Simulation summary

Rb2SnSi3O9 in P63/m; r2SCAN shifted to the HSE06 gap; onset of direct absorption at 1 per μm: 7.08 eV; calculated onset above band gap: 1.14 eV; onset of direct absorption at 10 per μm: 7.54 eV; direct absorption at 589 nm: 0.00 per μm; efficiency of an ideal solar cell 0.5 μm thick by direct absorption: 0.0 %
Al5P4Sb in I-4m2; PET-OMAD-S (machine-learned potential); elastic constant C44: 48.74 GPa; Poisson's ratio (Hill average): 0.291; Vickers hardness (empirical estimate): 5.510 GPa; longitudinal speed of sound in a polycrystal: 6.558 km/s; transverse speed of sound in a polycrystal: 3.561 km/s; elastic Debye temperature: 422.4 K
BiScSe3 in P2_1/m, No. 11; Boltzmann equation in r2SCAN+rVV10; share of the lattice thermal conductivity that is tunnelling between modes at 300 K by the Boltzmann equation in r2SCAN: 6.86 %; ratio of the lattice thermal conductivity in r2SCAN with dispersion forces at 300 K in the best direction to that in the worst: 2.6; lattice thermal conductivity in r2SCAN with dispersion forces at 300 K in the worst direction: 1.09 W/(m K); mean width of the phonons, as a share of their frequency, in r2SCAN with dispersion forces at 300 K: 2.6 %; mean lattice thermal conductivity at 300 K by the Boltzmann equation in r2SCAN: 1.97 W/(m K)
Pt8Ga3Ge in Pm, No. 6; r²SCAN; field gradient Vzz (Ge): 5.24 ×10²¹ V/m²; field gradient's asymmetry (Ge): 0.53; quadrupole coupling size (Ge): 24.8 MHz; highest NQR line (Ge): 4.04 MHz
HgMg3TeSe3 in Amm2, No. 38; PBEsol (remark: doubtful); mean electronic relative permittivity: 7.020; long-wavelength refractive index (mean over directions): 2.650
Ni2Se3 in Pmmn, No. 59; r2SCAN+rVV10; formation energy: -0.20 eV per atom
LaYTa2O8 in P2, No. 3, 1/1 superlattice; r²SCAN; formation energy: -3.57 eV per atom
cubic Ca3AsN, holes in the valence band; r2SCAN + spin-orbit coupling (remark: The undoped crystal's own electrons and holes change the coefficient by 10 μV/K or more up to 10¹⁸ per cm³ at 900 K, and the second set's often at heavier doping and lower temperature too. Those values hang on the gap, and on giving electrons and holes the same relaxation time. r2SCAN usually makes a gap too narrow. HSE06 gives these bands a gap of 1.44 eV); Seebeck coefficient at 600 K (doping 1e+18 per cm³): 525 μV/K; Seebeck coefficient at 600 K (doping 1e+19 per cm³): 330 μV/K; Seebeck coefficient at 600 K (doping 1e+20 per cm³): 164 μV/K; Seebeck coefficient at 600 K (doping 1e+21 per cm³): 59 μV/K
MgAg2SiTeSe3 in Cm, Cm order with 67% unlike pairs; PET-OMAD-S (machine-learned potential); volume: 25.9 Å³ per atom
Y6PdSe5 in C2/m, No. 12; r²SCAN; states at the Fermi level: 0.30 per eV per atom
MnAsS4 in C2/m, No. 12; r2SCAN+rVV10; elastic constant (C11): 34.8 GPa; elastic constant (C12): 12.7 GPa; elastic constant (C13): 17.1 GPa; elastic constant (C22): 147 GPa; elastic constant (C23): 31.8 GPa; elastic constant (C33): 164 GPa
HfSnPtSe6 in R3, No. 146, P = 3 GPa; HSE06+D3(BJ); lowest optical phonon at the zone centre (negative if imaginary): 20.26 cm⁻¹